Computed values

monoclinic Cu2PtTi in P21/m by PET-OMat, harmonic, at constant volume, on a structure that the potential relaxed and DFT didn't → harmonic heat capacity at 298 K by a learned potential 94.4 J/(mol K)
hexagonal Co6BGe2 in P-62m by PBEsol+DMFT → electronic specific-heat coefficient γ 69.201 mJ/(mol K²)